Computed values

BaSrCuO2Se [I4/mmm], +0.5% biaxial strain in the (001) plane
functional: r2SCAN meta-GGA
lowest optical phonon at the zone centre (negative if imaginary): 85.19 cm⁻¹

AgCsMgS2 [Cmme], (010) biaxial strain, ε = -3%
functional: r2SCAN meta-GGA
lowest optical phonon at the zone centre (negative if imaginary): 30.85 cm⁻¹

PdV [Pmma], uniaxial strain ε = +0.75% along [100]
functional: DFT (PBEsol)
lowest optical phonon at the zone centre (negative if imaginary): 79.14 cm⁻¹

RbKO2 [C2/c], +0.75% uniaxial strain along [001]
functional: HSE06 hybrid DFT
lowest optical phonon at the zone centre (negative if imaginary): 62.54 cm⁻¹